Calculated properties

monoclinic Mg2Ge4S3Se3 (Cm) by r²SCAN => volume of the unit cell (24 atoms) 506.7 Å³
MgTi2Cu2P4 (P-3m1) by r²SCAN => volume of the conventional unit cell 140.8 Å³, number of formula units Z 1, volume per atom 15.64 Å³
cubic RuRhP (F-43m) by r²SCAN => unit cell volume (12 atoms) 167.5 Å³, volume per atom 13.96 Å³
smithsonite (zinc carbonate) (R-3c) by WC => conventional cell volume (hexagonal axes) 278.7 Å³, number of atoms in the cell 30, volume per atom 9.290 Å³